As1 Ni1 O6 Pt2 (No. 15) was studied in r2SCAN+U, where its V/N equals 11.4 Å³/atom. 2H-NaTaS2 was studied in r²SCAN, where its V/N equals 17.7 Å³/atom.